First-principles data

## AgAuRu4Y6 [I4/mmm]
WC results
remark: doubtful: it includes the strain energy of another functional's geometry
energy of mixing from Y3Ru2Au and Y3Ru2Ag in the P4/mmm structure: -0.765 meV/atom